Au2GaMg3 (P4/mmm) | DFT-r2SCAN | hull distance 29 meV per atom | atomization energy per atom 2.92 eV/atom | density of states at the Fermi energy 0.26 per eV per atom | bare linear specific-heat coefficient γ_b 3.72 mJ/(mol K²) | theoretical density 8.31 g/cm³ | formation energy E_f calculated with spin–orbit coupling (SOC) -0.457 eV/atom
HgInSr3 (Cmcm) | DFT-r2SCAN | hull distance 14 meV per atom | atomization energy per atom 2.12 eV/atom | density of states at the Fermi energy 0.66 per eV per atom | bare linear specific-heat coefficient γ_b 7.85 mJ/(mol K²) | theoretical density 5.17 g/cm³ | formation energy E_f calculated with spin–orbit coupling (SOC) -0.493 eV/atom
Cu3SSe3Ta (R3m) | DFT-r2SCAN | constant-volume heat capacity (Cv, 50 K) 64.8 J/(mol K) | constant-volume heat capacity (Cv, 100 K) 128.0 J/(mol K) | constant-volume heat capacity (Cv, 200 K) 174.4 J/(mol K) | constant-volume heat capacity (Cv, 298 K) 187.2 J/(mol K) | constant-volume heat capacity (Cv, 600 K) 196.0 J/(mol K) | constant-volume heat capacity (Cv, 1000 K) 198.4 J/(mol K)
NiScZn2 (Cmcm) | DFT-r2SCAN | hull distance 10 meV per atom | atomization energy per atom 3.31 eV/atom | density of states at the Fermi energy 0.53 per eV per atom | bare linear specific-heat coefficient γ_b 5.00 mJ/(mol K²) | theoretical density 6.46 g/cm³
ZrRhCu2 (I-4m2) | DFT-r2SCAN | hull distance 64 meV per atom | atomization energy per atom 5.11 eV/atom | density of states at the Fermi energy 0.43 per eV per atom | bare linear specific-heat coefficient γ_b 4.08 mJ/(mol K²) | theoretical density 9.18 g/cm³
Fe6GaIn2Ti3 (Immm) | PBEsol+DMFT | γ 74.52 mJ/(mol K²)
CaRuPdGe2 (I-4m2) | DFT-r2SCAN | hull distance 0.0 meV per atom | atomization energy per atom 4.71 eV/atom | density of states at the Fermi energy 0.30 per eV per atom | bare linear specific-heat coefficient γ_b 3.55 mJ/(mol K²) | theoretical density 7.18 g/cm³
Ta3NbFe2 (P4/mmm) | DFT-r2SCAN | hull distance 72 meV per atom | atomization energy per atom 6.60 eV/atom | density of states at the Fermi energy 0.69 per eV per atom | bare linear specific-heat coefficient γ_b 9.72 mJ/(mol K²) | theoretical density 13.18 g/cm³ | formation energy E_f calculated with spin–orbit coupling (SOC) -0.003 eV/atom